Simulation summary

Calculations on a KLi2As(100) slab in Pmmn, #59 (8.9 Å film) with DFT (PBEsol) yield a calculated direct gap Eg,dir of 1.146 eV.
Calculations on HgP2 in P6_3/mmc, #194 (+3% biaxial strain in the (0001) plane, other dimensions held) with HSE06+D3 yield a calculated direct gap Eg,dir of 1.001 eV and a mean biaxial stress (tension positive) of 3.638 GPa.